Calculated properties

MACE-MPA-0 (machine-learned potential) run on Ir3Zn (space group P-6m2), on the lattice of Co3Zn finished: lowest ω_opt(Γ) (< 0 if imaginary) = 100.8 1/cm
r²SCAN run on Rb2NaZnF6 (space group Fm-3m, no. 225), on the lattice of K2NaZnF6 finished: lowest ω_opt(Γ) (< 0 if imaginary) = 103.0 1/cm
r²SCAN run on HfZr2N (space group C2), -0.5% uniaxial strain along [100] finished: lowest ω_opt(Γ) (< 0 if imaginary) = 88.75 1/cm
PET-OMAD-S (machine-learned potential) run on KInS3 (space group Cmc21) finished: lowest ω_opt(Γ) (< 0 if imaginary) = -42.18 1/cm
HSE06 run on Ir2CuSn (space group Fm-3m) finished: lowest ω_opt(Γ) (< 0 if imaginary) = 137.6 1/cm
PET-MAD-S 1.6 (machine-learned potential) run on KNa2LaI6 (space group R3, no. 146) finished: lowest ω_opt(Γ) (< 0 if imaginary) = 32.31 1/cm
PBEsol run on K2BaCdBiSb (space group I212121, no. 24) finished: lowest ω_opt(Γ) (< 0 if imaginary) = 28.52 1/cm
optB88-vdW run on NiAs-type IrSn, +1.5% biaxial strain in the (11-20) plane finished: lowest ω_opt(Γ) (< 0 if imaginary) = 90.00 1/cm
PBEsol run on Zr2Ir3Cd2 (space group R-3m), +2.4% uniaxial strain along [1-100], other dimensions held finished: lowest ω_opt(Γ) (< 0 if imaginary) = 64.82 1/cm
PBEsol run on B2NAs (space group P-4m2), +1.6% uniaxial strain along [001] finished: lowest ω_opt(Γ) (< 0 if imaginary) = 307.9 1/cm
PBEsol run on SrYO4 (space group Cm, no. 8) (remark: doubtful: a missing or small moment may come from starting with too little spin, or none) finished: lowest ω_opt(Γ) (< 0 if imaginary) = 107.1 1/cm
PBEsol run on Ga2AlSb3 (space group I-4m2), +1.2% uniaxial strain along [100] finished: lowest ω_opt(Γ) (< 0 if imaginary) = 49.38 1/cm, directionally averaged lattice thermal conductivity κL at 300 K = 30.32 W m-1 K-1, in-plane (⊥ c) lattice thermal conductivity at 300 K = 31.66 W m-1 K-1, κl,avg (300 K, no isotope scattering) = 30.95 W m-1 K-1
rev-vdW-DF2 run on SnSTe (space group C2/m, no. 12), -0.8% biaxial strain in the (100) plane finished: lowest ω_opt(Γ) (< 0 if imaginary) = 51.59 1/cm
PBEsol run on CaTiH5 (space group Imma, no. 74) finished: lowest ω_opt(Γ) (< 0 if imaginary) = -305.1 1/cm
rVV10 run on Cu2HOCl (space group P4mm, no. 99) finished: lowest ω_opt(Γ) (< 0 if imaginary) = -44.97 1/cm
HSE06 run on Hf3Fe2Ni (space group P4/mmm, no. 123) finished: lowest ω_opt(Γ) (< 0 if imaginary) = 37.57 1/cm
r²SCAN run on Co2B (space group I4/mcm, no. 140), +1.6% biaxial strain in the (001) plane, other dimensions held finished: lowest ω_opt(Γ) (< 0 if imaginary) = 146.7 1/cm
HSE06 run on K2CdSiS4 (space group C2, no. 5) finished: lowest ω_opt(Γ) (< 0 if imaginary) = 59.48 1/cm
PET-MAD-S 1.6 (machine-learned potential) run on ScHfMo4 (space group F-43m, no. 216) finished: lowest ω_opt(Γ) (< 0 if imaginary) = 135.6 1/cm
r²SCAN run on Cs4BeSb2 (space group R-3m, no. 166), on the lattice of Cs4BeAs2 finished: lowest ω_opt(Γ) (< 0 if imaginary) = 17.72 1/cm, mean clamped-ion dielectric constant = 4.904, long-wavelength refractive index n∞ averaged over polarisation directions = 2.214
BEEF-vdW run on Ba3PtO4 (space group I4/mmm, no. 139), +0.5% biaxial strain in the (001) plane finished: lowest ω_opt(Γ) (< 0 if imaginary) = 30.16 1/cm
PBEsol run on Zr3ON (space group R-3, no. 148) finished: lowest ω_opt(Γ) (< 0 if imaginary) = 138.4 1/cm, phonon-induced electrical resistivity parallel to the basal plane at 300 K = 87.19 μΩ-cm, phonon resistivity ρph parallel to c at T = 300 K = 46.60 μΩ-cm, EPC constant λ = 0.557, electronic mean free path ℓ at 300 K = 2.881 nm
PET-OMAD-S (machine-learned potential) run on BaPdZn2 (space group R-3m, no. 166), +3.6% biaxial strain in the (0001) plane, other dimensions held finished: lowest ω_opt(Γ) (< 0 if imaginary) = 53.15 1/cm
BEEF-vdW run on Sr2SeH2 (space group P-3m1, no. 164) finished: lowest ω_opt(Γ) (< 0 if imaginary) = 90.42 1/cm